Simulation summary

* TiS [P-6m2]: GGA-PBEsol S at 298.15 K 38.52 J/(mol K); vs lab value: TiS (P63/mmc): standard entropy = 13.5 cal/(mol K) (298 K)
* α-GaF3: PET-OMAD-S (machine-learned potential) S at 298.15 K 88.16 J/(mol K); vs lab value: standard entropy = 96 J/(mol K) (298 K)
* ordered In0.5Ga0.5N [P3m1]: PET-OMAD-S (machine-learned potential) S at 298.15 K 41.06 J/(mol K)
* ordered Ga0.5Al0.5N [R-3m]: GGA-PBEsol S at 298.15 K 29.42 J/(mol K)
* AlB2-type HfB2 [P6/mmm]: GGA-PBEsol S at 298.15 K 41.58 J/(mol K); vs lab value: standard entropy = 10.2 cal/(mol K) (298 K)
* Ti [P6/mmm], at 12 GPa: PET-OMAD-S (machine-learned potential) S at 298.15 K 27.69 J/(mol K); vs lab value: Ti (P63/mmc) at ambient pressure: standard entropy = 30.76 J/(mol K) (298 K)
* delafossite CuAlO2 [R-3m], at 2 GPa: GGA-PBEsol S at 298.15 K 64.28 J/(mol K); vs lab value: CuAlO2 (R-3m) at ambient pressure: standard entropy = 16 cal/(mol K) (298 K)